First-principles data

Formula & Space group & Method & Result \\
\hline
Sr₂HfSi₈O₂₀ & I422 & PBE0 & conventional cell volume (62 atoms) 809.7 Å³; volume per atom 13.06 Å³ \\
RhSeCl & P6₃mc & r²SCAN & volume of the conventional unit cell (6 atoms) 132.4 Å³ \\
Na2TeBr4I2 & C2/m & PBEsol & cell volume 595.8 Å³; number of formula units Z 2; volume per atom 33.10 Å³ \\
Sn₅SiGe₆ & P3m1 & GFN1-xTB (tight binding) & volume of the conventional unit cell 330.5 Å³; number of atoms in the cell 12; volume per atom 27.54 Å³ \\
Be2Ge2P3As & C2 & PET-MAD-S 1.6 (machine-learned potential) & cell volume 290.1 Å³; number of atoms in the cell 16 \\
TaMoSbTe3 & Pmn21 & r2SCAN+D4 & unit cell volume 306.6 Å³; number of formula units Z 2 \\
InAl4N4As & I-4 & HSE06 & unit cell volume (20 atoms) 263.8 Å³ \\
Ag₃In & P6̄m2 & PBEsol & cell volume V 73.12 Å³; number of atoms in the cell 4 \\
Co₃O₄ & Fd3̄m & HSE06 & unit cell volume 522.5 Å³; number of formula units Z 8 \\
MoWO6 & P4/mmm & CHGNet 0.3.0 (machine-learned potential) & volume of the conventional unit cell (8 atoms) 114.5 Å³; volume per atom 14.32 Å³ \\
SrAg₃Ga₂ & P6/mmm & MS1 & unit cell volume 123.7 Å³; number of formula units Z 1 \\
La₄Se₃O₄ & Amm2 & PET-MAD-S 1.6 (machine-learned potential) & conventional cell volume (Z = 2) 460.9 Å³; volume per atom 20.95 Å³ \\
MnCo₃PbGa₃ & R3 & PBEsol & cell volume V (hexagonal axes) 332.6 Å³; number of formula units Z 3 \\
TaFe2Pt & P4/mmm & PET-OMat-S (machine-learned potential) & cell volume 54.53 Å³; number of formula units Z 1 \\
CaRhPdGa2 & I-4m2 & r²SCAN & volume of the unit cell (10 atoms) 183.2 Å³ \\
RuCuAl4 & I422 & PET-MAD-S 1.6 (machine-learned potential) & cell volume V 194.8 Å³; number of formula units Z 2 \\
HgHfF₆ & Fm3̄m & PET-MAD-S 1.6 (machine-learned potential) & unit cell volume (32 atoms) 629.9 Å³ \\
YTiIr & P4/nmm & r²SCAN & volume of the unit cell (6 atoms) 125.5 Å³; volume per atom 20.92 Å³ \\
Fe₂O₃ & Imma & HSE06 & unit-cell volume (80 atoms) 874.4 Å³ \\
Ta₂Os₅Ga₂ & Cmcm & r²SCAN & unit-cell volume 535.0 Å³; number of atoms in the cell 36 \\
Na₅InS₄ & P2₁/m & r²SCAN & volume of the conventional unit cell (Z = 2) 464.2 Å³ \\
Cs₂Rb₂AuBr₂Cl & P2/m & PBEsol & cell volume V 335.4 Å³; number of formula units Z 1; volume per atom 41.92 Å³ \\
PbMn₄Se₂Te₃ & I4̄m2 & PBEsol & unit cell volume (20 atoms) 599.2 Å³ \\
BaHBrCl & Pm & PET-OMat-S (machine-learned potential) & unit cell volume 224.2 Å³; number of atoms in the cell 8; volume per atom 28.02 Å³ \\
NaScO₂ & R3̄m & r²SCAN & unit-cell volume (hexagonal axes, 12 atoms) 169.4 Å³; volume per atom 14.12 Å³ \\
α-NiS & P6₃/mmc & LDA & conventional cell volume 49.82 Å³; number of formula units Z 2; volume per atom 12.45 Å³ \\
LiTiIrSi & F4̄3m & r²SCAN & unit-cell volume 211.2 Å³; number of formula units Z 4; volume per atom 13.20 Å³ \\
CrRh₄AgGa₂ & P4/mmm & r²SCAN & unit cell volume 112.2 Å³; number of formula units Z 1 \\
Ni₂BiSbO₈ & Imm2 & r²SCAN & cell volume 265.5 Å³; number of atoms in the cell 24; volume per atom 11.06 Å³ \\
KLiMgO₂ & C2/m & r²SCAN & unit cell volume 258.5 Å³; number of atoms in the cell 20; volume per atom 12.93 Å³ \\
La2GaN3 & Cmc21 & r²SCAN & conventional cell volume 397.4 Å³; number of formula units Z 4; volume per atom 16.56 Å³ \\
Ba₁₀N₄SeS₃ & P1 & r²SCAN & unit cell volume 559.0 Å³; number of atoms in the cell 18 \\